First-principles data

We ran DFT (r2SCAN) on PdS2V (space group P-6m2, hexagonal) and found that its mean atomic volume is 16 Å^3/atom. We ran DFT (r2SCAN) on CaPd2Sb (space group Pnma, orthorhombic) and found that its perceptual lightness L* is 76, its CIELAB red-green coordinate a* is -2, its b* (CIELAB color) is 3 and its CIE 1976 a,b chroma is 3. We ran LAK on Ag substituting for Pt in Hf2MoPt (space group Fm-3m) (1 in 8) (remark: doubtful: it includes the strain energy of another functional's geometry) and found that its substitutional energy is 3.3 eV. When the (101) surface of Ga5Pd (space group I4/mcm, tetragonal) (terminated by half a layer of Ga over Ga) is calculated with DFT (r2SCAN), the γ_surf is 0.8 J/m². We ran DFT (r2SCAN) on Fe4CoIrSi2 (space group P-4m2) and found that its site-resolved magnetic moment (Co) is 1.32 μB, its site-resolved magnetic moment (Ir) is 0.21 μB and its site-resolved magnetic moment (Si) is -0.06 μB. We ran r2SCAN+rVV10 on CH2N6O2 (space group P-1, triclinic) and found that its single-crystal elastic constant C24 is 1.5 GPa, its single-crystal elastic constant C25 is 0.0 GPa, its single-crystal elastic constant C26 is 4.0 GPa, its single-crystal elastic constant C34 is -1.3 GPa, its single-crystal elastic constant C35 is 1.3 GPa and its single-crystal elastic constant C36 is -3.5 GPa. When AgAuC4F12O12S4 (space group C2/c, monoclinic) is calculated with r2SCAN+rVV10, the electron effective mass for density of states calculations is 19 m0, the effective density of states in the conduction band at 300 K is 2.1e+21 per cm³, the energy separation to the next conduction band is 0.00 eV, the effective mass of holes is 9.7 m0, the in-plane hole effective mass is 6.5 m0 and the density of states effective mass of holes is 7.7 m0. We ran r2SCAN+U on F5FeO2Zn (space group Imma, orthorhombic) and found that its Zn 3d orbital occupancy per atom is 9.9, its mean energy of the filled zinc 3d states measured from the valence band edge is -3.87 eV, its Fe 3d orbital occupancy per atom is 5.5, its mean energy of the filled iron 3d states measured from the valence band edge is -5.67 eV, its O 2p orbital occupancy per atom is 3.7 and its mean energy of the filled oxygen 2p states measured from the valence band edge is -4.72 eV. When Ag6GaIn (space group R-3, rhombohedral) is calculated with DFT (r2SCAN), the density of electronic states at εF is 0.25 per eV per atom. We ran DFT (PBEsol) on BiPSc2 (space group P63/mmc, hexagonal) and found that its mean atomic volume is 22 Å^3/atom. We ran B3LYP on Bi2Cl2STe (space group P3m1, trigonal) and found that its calculated largest gap near EF is 1.944 eV and its calculated energy gap between occupied and unoccupied states is 1.944 eV. When a N_Te center in Ba4In2Se5Te2 (space group P4/mbm, tetragonal) is calculated with r2SCAN+rVV10 with HSE06 band edges, the (0/+) defect level above the top of the valence band is 0.25 eV, the (0/+) defect level below the bottom of the conduction band is 2.42 eV, the (-/0) defect level above the top of the valence band is 1.16 eV and the (-/0) defect level below the bottom of the conduction band is 1.50 eV. We ran DFT (r2SCAN) on Co3TiZr2 (space group Imma, orthorhombic) and found that its Zr 4d orbital occupancy per atom is 3.2, its occupied Zr 4d band centre relative to EF is -2.49 eV, its Ti 3d orbital occupancy per atom is 2.9, its occupied Ti 3d band centre relative to EF is -2.15 eV, its Co 3d orbital occupancy per atom is 7.8 and its occupied Co 3d band centre relative to EF is -2.51 eV. We ran hybrid DFT (HSE06) on Cs4O4Rh (space group I4/m, tetragonal) (remark: not the ground state) and found that its formation energy from the elements is -1.1 eV/atom. We ran DFT (r2SCAN) on AlGa3Ni3Pt (space group R3, rhombohedral) and found that its unscreened Drude ħω_p is 3.07 eV, its lowest plasmon energy is 17.91 eV, its solar energy absorption of an opaque layer is 45 %, its daylight transmittance of a 10 nm film is 21 %, its width of the hyperbolic frequency range is 0.00 eV and its mean ε2 over 800–2500 nm (interband only, no Drude term) is 37. When TaTi5 (space group P6/mmm, hexagonal) is calculated with MS0, the density of states within about 0.2 eV of the Fermi energy is 1.027 states/eV per atom. When Sr2Ag3Au (space group Cm) is calculated with DFT (r2SCAN), the single-crystal elastic constant C44 is 21.2 GPa, the single-crystal elastic constant C55 is 22.5 GPa, the single-crystal elastic constant C66 is 20.2 GPa, the single-crystal elastic constant C15 is 5.9 GPa, the single-crystal elastic constant C25 is 13.3 GPa and the single-crystal elastic constant C35 is 2.5 GPa. We ran r2SCAN with HSE06 band edges on an As_S center in Ca2P2S6 (space group P21/c, monoclinic) (site multiplicity 4, Wyckoff letter e, coordinates 0.27 0.69 0.95) and found that its PL FWHM (300 K, electron capture, initial charge 0) is 0.44 eV. We ran DFT (PBEsol) on AgCuIn2Te4 (space group Pm, monoclinic) and found that its density of states within about 0.4 eV of the Fermi energy is 0.130 states/eV per atom and its energy of mixing ΔE_mix (reference states: AgInTe2 and CuInTe2, both in space group Pmn21) is 1.602 meV per atom. We ran DFT (r2SCAN) on Sr3SSe2 (space group P-3m1) and found that its softest optical mode frequency at q = 0 (negative if unstable) is 79.66 cm^-1, its directionally averaged lattice thermal conductivity κL at 300 K is 7.539 W m⁻¹ K⁻¹, its lattice thermal conductivity perpendicular to the c axis at 300 K is 7.611 W m⁻¹ K⁻¹, its phonon thermal conductivity along the c-axis at 300 K is 7.395 W m⁻¹ K⁻¹ and its κl,avg (300 K, no isotope scattering) is 7.734 W m⁻¹ K⁻¹. When Ba3P6O6N8 (space group P-3) is calculated with DFT (r2SCAN), the single-crystal elastic constant C11 is 226 GPa, the single-crystal elastic constant C12 is 70.3 GPa, the single-crystal elastic constant C13 is 40.5 GPa, the single-crystal elastic constant C33 is 141 GPa, the single-crystal elastic constant C44 is 46.4 GPa and the single-crystal elastic constant C14 is 18.2 GPa. When CaO8SrU2 (space group R-3m, rhombohedral) is calculated with DFT (r2SCAN), the K/G is 2.46, the vl is 5.50 km s⁻¹, the shear wave velocity is 2.83 km s⁻¹, the vm is 3.16 km s⁻¹, the Debye temperature is 399 K and the lower limit of lattice thermal conductivity is 1.1 W m⁻¹ K⁻¹. We ran r2SCAN+rVV10 on As16Cd12Mg5Sr7 (space group P-3m1, trigonal) and found that its formation energy from the elements is -0.8 eV/atom. When Ir3Ti2Zr (space group P4/mmm, tetragonal) is calculated with DFT (r2SCAN), the interband ε2 at 3 eV is 22 and the interband ε2 at 5 eV is 15.